First-principles data

We ran r²SCAN on PdCu6Ag in P4/mmm, no. 123 and found that its Pd-4d N(E_F) per eV per Pd atom is 0.14, its Cu-3d N(E_F) per eV per Cu atom is 0.093 and its Ag-4d N(E_F) per eV per Ag atom is 0.032.

We ran r2SCAN+rVV10 on Ce4GePo3 in I4/mmm, no. 139 and found that its Ce-5d N(E_F) per eV per Ce atom is 0.68, its Ce-4f N(E_F) per eV per Ce atom is 0.64, its Ge-4s N(E_F) per eV per Ge atom is 0.002, its Ge-4p N(E_F) per eV per Ge atom is 0.11 and its Po-6p N(E_F) per eV per Po atom is 0.038.

We ran r²SCAN on Hf5Fe4Pt in P4/mmm and found that its Hf-5d N(E_F) per eV per Hf atom is 0.38, its Fe-3d N(E_F) per eV per Fe atom is 0.34 and its Pt-5d N(E_F) per eV per Pt atom is 0.24.

When Ca6Si5N2 in Pmmn, no. 59 is calculated with r²SCAN, the Ca-3d N(E_F) per eV per Ca atom is 0.11, the Si-3p N(E_F) per eV per Si atom is 0.14 and the N-2p N(E_F) per eV per N atom is 0.047.

When Y2ScInN in P4/mmm is calculated with r²SCAN, the Y-4d N(E_F) per eV per Y atom is 0.64, the Sc-3d N(E_F) per eV per Sc atom is 0.90, the In-5s N(E_F) per eV per In atom is 0.002, the In-5p N(E_F) per eV per In atom is 0.013 and the N-2p N(E_F) per eV per N atom is 0.032.

When TaFe4Ru in F-43m, no. 216 is calculated with r²SCAN, the Ta-5d N(E_F) per eV per Ta atom is 0.80, the Fe-3d N(E_F) per eV per Fe atom is 0.62 and the Ru-4d N(E_F) per eV per Ru atom is 0.86.

When RbTlPSe4 in P2_1/m, no. 11 is calculated with r2SCAN+rVV10, the Tl-6s N(E_F) per eV per Tl atom is 0.23, the Tl-6p N(E_F) per eV per Tl atom is 0.042, the P-3p N(E_F) per eV per P atom is 0.028 and the Se-4p N(E_F) per eV per Se atom is 0.88.

When CoNi in R-3m, no. 166 is calculated with r²SCAN, the Co-3d N(E_F) per eV per Co atom is 0.98 and the Ni-3d N(E_F) per eV per Ni atom is 0.83.

We ran r²SCAN on CaCoGa2 in R-3m, no. 166 and found that its Ca-3d N(E_F) per eV per Ca atom is 0.24, its Co-3d N(E_F) per eV per Co atom is 0.60, its Ga-4s N(E_F) per eV per Ga atom is 0.020 and its Ga-4p N(E_F) per eV per Ga atom is 0.23.

We ran r²SCAN on Ca2LaGaN in P4/mmm, no. 123 and found that its Ca-3d N(E_F) per eV per Ca atom is 0.32, its La-5d N(E_F) per eV per La atom is 0.90, its La-4f N(E_F) per eV per La atom is 0.059, its Ga-4s N(E_F) per eV per Ga atom is 0.022, its Ga-4p N(E_F) per eV per Ga atom is 1.76 and its N-2p N(E_F) per eV per N atom is 0.043.

When ScMg3Pd2 in Fd-3m, no. 227 is calculated with r²SCAN, the Sc-3d N(E_F) per eV per Sc atom is 1.28 and the Pd-4d N(E_F) per eV per Pd atom is 0.17.

We ran r²SCAN on Zr3Pd4In2 in P-3m1 and found that its Zr-4d N(E_F) per eV per Zr atom is 0.79, its Pd-4d N(E_F) per eV per Pd atom is 0.23, its In-5s N(E_F) per eV per In atom is 0.018 and its In-5p N(E_F) per eV per In atom is 0.30.